AlF$_{4}$HRb$_{2}$ [P4/mmm] by r2SCAN shifted to the HSE06 gap → lowest photon energy with direct absorption coefficient α$_{dir}$ ≥ 1 μm⁻¹ 7.27 eV, calculated offset of the absorption onset above the band gap 0.70 eV, lowest photon energy with direct absorption coefficient α$_{dir}$ ≥ 10 μm⁻¹ 7.77 eV, linear absorption coefficient (direct transitions, 589 nm) 0.00 per μm, ideal PCE at 0.5 μm absorber thickness (direct transitions only) 0.0 %